Simulation summary

With r2SCAN meta-GGA, we obtain for TbAl3 (Pm-3m) a cell volume (Z = 1) of 76.48 Å³.
With GGA-PBEsol, we obtain for MgCd2S2Se (Imm2, orthorhombic) a cell volume of 301.0 Å³, a number of atoms in the cell of 12 and a volume per atom of 25.09 Å³.
Calculations on Heusler GdCu2In with HSE12s yield a cell volume of 302.6 Å³ and a number of formula units Z of 4.
Calculations on C18H16BrNO4 (P2_1, monoclinic) with r2SCAN+rVV10 yield a cell volume of 801.6 Å³ and a number of formula units Z of 2.
Calculations on Ni4Sb (I4/m) with r2SCAN meta-GGA yield a cell volume of 121.0 Å³ and a number of formula units Z of 2.
Calculations on AlN (F-43m) with r2SCAN meta-GGA yield a cell volume of 83.33 Å³, a number of atoms in the cell of 8 and a volume per atom of 10.42 Å³.
Calculations on TiRhAl4 (Cmmm, orthorhombic) with HSE06 hybrid DFT yield a cell volume of 219.2 Å³ and a number of formula units Z of 2.
With GGA-PBEsol, we obtain for Sc2AlGaO6 (Cm) a cell volume of 229.8 Å³, a number of formula units Z of 2 and a volume per atom of 11.49 Å³.
Calculations on NbO2F (C2/c, monoclinic) with r2SCAN meta-GGA yield a cell volume of 435.2 Å³ and a number of formula units Z of 8.
With HSE06 hybrid DFT, we obtain for VRuIr6 (P4/mmm, tetragonal) a cell volume of 109.7 Å³ and a number of formula units Z of 1.
Calculations on NbTiMoN3 (Amm2) with r2SCAN meta-GGA yield a cell volume of 122.3 Å³ and a number of atoms in the cell of 12.
Calculations on HoH2O2Cl (P2_1/m, monoclinic) with r2SCAN meta-GGA yield a cell volume (12 atoms) of 141.3 Å³.
With PBE+U, we obtain for SrCrMnO4 (Pmmn) a cell volume (Z = 4) of 373.8 Å³ and a volume per atom of 13.35 Å³.
With PBE+U, we obtain for EuZnCl4 (Pnna, orthorhombic) a cell volume of 646.1 Å³ and a number of atoms in the cell of 24.
Calculations on Y3TaO7 (C2221) with r2SCAN+rVV10 yield a cell volume (Z = 4) of 579.3 Å³.
Calculations on Be3Zn3Si5GeAs12 (P1) with PET-MAD-S 1.6 (machine-learned potential) yield a cell volume (24 atoms) of 489.5 Å³ and a volume per atom of 20.40 Å³.
Calculations on NiNb8PTe8 (C2/m, monoclinic) with r2SCAN+rVV10 yield a cell volume (36 atoms) of 854.3 Å³.
With PET-MAD-S 1.6 (machine-learned potential), we obtain for MgPb4Se3S2 (Immm, orthorhombic) a cell volume (Z = 2) of 531.8 Å³.
Calculations on CsFeZrTe3 (Cmcm, orthorhombic) with r2SCAN+rVV10 yield a cell volume of 767.5 Å³, a number of atoms in the cell of 24 and a volume per atom of 31.98 Å³.
Calculations on TiCu3AgAl (Amm2, orthorhombic) with GGA-PBEsol yield a cell volume (Z = 2) of 162.6 Å³ and a volume per atom of 13.55 Å³.
With r2SCAN+rVV10, we obtain for Tl2Sn2S5 (C2/c, monoclinic) a cell volume of 935.6 Å³ and a number of formula units Z of 4.
Calculations on Ac3Ir (Pnma) with r2SCAN meta-GGA yield a cell volume (Z = 4) of 581.0 Å³.
Calculations on Mg (Fm-3m) with GGA-PBE yield a cell volume of 91.90 Å³, a number of atoms in the cell of 4 and a volume per atom of 22.98 Å³.
With r2SCAN meta-GGA, we obtain for MnGaO3 (Pnma, orthorhombic) a cell volume (20 atoms) of 208.0 Å³.
Calculations on SiPt (I-4m2, tetragonal) with GGA-PBEsol yield a cell volume of 61.32 Å³, a number of formula units Z of 2 and a volume per atom of 15.33 Å³.
Calculations on PdIn2 (Fm-3m) with r2SCAN meta-GGA yield a cell volume (Z = 4) of 261.4 Å³.
Calculations on Ru2N (P4_2/mnm, tetragonal) with PET-OMat-S (machine-learned potential) yield a cell volume of 70.21 Å³ and a number of atoms in the cell of 6.
Calculations on InAl3O6 (Pna2_1, orthorhombic) with r2SCAN meta-GGA yield a cell volume of 404.0 Å³, a number of formula units Z of 4 and a volume per atom of 10.10 Å³.
Calculations on Ru2CoAl (P4/mmm, tetragonal) with GGA-PBEsol yield a cell volume of 50.19 Å³ and a number of formula units Z of 1.
Calculations on Cu2SO3 (P2_1/c, monoclinic) with r2SCAN meta-GGA yield a cell volume of 273.8 Å³, a number of formula units Z of 4 and a volume per atom of 11.41 Å³.
Calculations on Ni4Ge3P9 (R3, rhombohedral) with r2SCAN meta-GGA yield a cell volume (hexagonal axes, 48 atoms) of 739.7 Å³.
With HSE06 hybrid DFT, we obtain for VReSb4 (Cm) a cell volume of 243.9 Å³, a number of atoms in the cell of 12 and a volume per atom of 20.32 Å³.